Computed values

When BaAgAs2 [Cmcm] is calculated with r2SCAN+rVV10, the Ba 5p orbital occupancy per atom is 6.0, the occupied Ba 5p band center relative to the Fermi level is -13.54 eV, the Ag 4d orbital occupancy per atom is 9.8, the occupied Ag 4d band center relative to the Fermi level is -5.09 eV, the As 4s orbital occupancy per atom is 1.8 and the occupied As 4s band center relative to the Fermi level is -10.69 eV. When Tl2NiCl3F [Immm] is calculated with r2SCAN+U, the electron effective mass m* is 14.00 m₀. We ran PET-OMat-S (machine-learned potential) on MnV2Te4 [Cm] (remark: doubtful: it relaxed to a cell whose proportions differ from the given one's by over 8%) and found that its G_Hill is 24.52 GPa, its E_Hill is 61.38 GPa, its Hill-averaged Poisson ratio is 0.252, its vL (polycrystal) is 3.396 km s⁻¹, its S-wave velocity of the polycrystalline material is 1.957 km s⁻¹ and its Debye temperature derived from elastic moduli is 222.1 K. We ran r2SCAN+rVV10 on Ti3Se3S2Te [P1] (remark: without LO-TO splitting) and found that its highest phonon wavenumber at q = 0 (without LO–TO splitting) is 346 cm-1. When Ba4PdP2 [I-42d] (T = 300 K) is calculated with r2SCAN+rVV10, the phonon frequency below which 50% of the heat is carried is 30 cm-1 and the phonon frequency below which 90% of the heat is carried is 79 cm-1. We ran r2SCAN+rVV10 shifted to the HSE06 gap on Cu3P4S3I3 [Pnma] and found that its index of refraction along a at a wavelength of 589 nm is 2.66, its b-axis refractive index at 589 nm is 2.67 and its refractive index n in the crystallographic c direction at λ = 589 nm is 2.49. When neutral He in an interstitial position (He_i) in Ti3WAl2 [P4/mmm] (24-atom cell, chemical potentials of the pure elements) is calculated with r2SCAN, the defect formation enthalpy ΔHf is 3.58 eV. We ran r2SCAN on MnPd3Sb [P4/mmm] and found that its saturation magnetization is 0.59 T and its spin polarization ratio at the Fermi level is -21 %. When KSeCN [P21/c] is calculated with r2SCAN and r2SCAN+rVV10, the εs is 4.9. We ran r2SCAN+rVV10 on La6P5 [C2/m] and found that its average volume of lanthanum atoms by Bader partitioning is 25.9 Å3 and its average volume of phosphorus atoms by Bader partitioning is 33.1 Å3. When Sc2Te3 [Fdd2] is calculated with r2SCAN+rVV10, the hull distance is 96 meV per atom, the E_coh per atom is 4.53 eV per atom, the D_calc is 5.13 g cm⁻³ and the formation enthalpy with spin-orbit coupling is -1.338 eV per atom. When Sc2Te3 (hexagonal) is measured, the density is 5.29 g/cm³ (298 K). When Sc2Te3 (phase not stated) is measured, the cohesive energy is 4.38 eV per atom (heats of formation). When Zr4Ru3Cu [Pmmm] is calculated with r2SCAN, the K0 is 173 GPa. When La4AgZn3 [P4/mmm] is calculated with r2SCAN, the average volume per atom is 26.8 Å³/atom. We ran r2SCAN on AgMg(SO4)2 [P21/c] and found that its NN S–O separation is 1.46 angstrom, its NN Mg–O separation is 2.04 angstrom and its NN Ag–O separation is 2.11 angstrom. When Heusler AgAuZn2 is calculated with r2SCAN, the Ag 4d orbital occupancy per atom is 9.9, the occupied Ag 4d band center relative to the Fermi level is -5.42 eV, the Au 5d orbital occupancy per atom is 9.8, the occupied Au 5d band center relative to the Fermi level is -5.18 eV, the Zn 3d orbital occupancy per atom is 10 and the occupied Zn 3d band center relative to the Fermi level is -7.89 eV. When Ag2SiF7 [C2/c] is calculated with r2SCAN+rVV10, the electric field gradient (EFG) Vzz at silver nuclei is -13.4 ×10²¹ V/m², the asymmetry parameter of the electric field gradient at Ag is 0.82, the electric field gradient (EFG) Vzz at silicon nuclei is -0.31 ×10²¹ V/m² and the asymmetry parameter of the electric field gradient at Si is 0.42. When ScRh3B4 [P63/m] is calculated with r2SCAN, the K0 is 240 GPa. When GdMoB4 [Pbam] is calculated with r2SCAN, the stiffness coefficient c11 is 486 GPa, the stiffness coefficient c12 is 74.9 GPa, the stiffness coefficient c13 is 102 GPa, the stiffness coefficient c22 is 481 GPa, the stiffness coefficient c23 is 110 GPa and the stiffness coefficient c33 is 412 GPa. We ran r2SCAN on PN2H [P212121] and found that its powder SHG coefficient is 3.09 pm/V, its maximum second-order NLO coefficient d for co-polarized fundamental and SH waves is 4.22 pm/V and its Miller coefficient is 0.190 pm/V. When La5SiTe4 [I4/m] is calculated with r2SCAN+rVV10, the colour parameter L* is 57, the CIELAB a* is 0.00, the CIELAB b* is -2 and the CIELAB chroma is 2. We ran r2SCAN+rVV10 on PdSiSeS2 [C2/m] (at 300 K) and found that its phonon frequency below which 50% of the heat is carried is 64 cm-1 and its phonon frequency below which 90% of the heat is carried is 164 cm-1. We ran MACE-MPA-0 (machine-learned potential) on V3CN2 [Amm2] and found that its lowest Γ-point phonon frequency excluding acoustic modes (imaginary reported as negative) is 32.87 cm-1. When CaTi2O4-type MgAl2O4 (uniaxial [100] strain of +0.75%) is calculated with r2SCAN, the εs is 14.7. In the lab, unstrained MgAl2O4 (spinel, Fd-3m) shows a static permittivity of 8.4. When Ba4SrAl5Ge [P-6m2] is calculated with r2SCAN, the volume-specific absorption cross-section σ_abs/V of a small sphere in H₂O (400–700 nm) is 16 μm²/μm³ and the volume-specific absorption cross-section σ_abs/V of a small sphere in H₂O (700–1350 nm) is 4.6 μm²/μm³.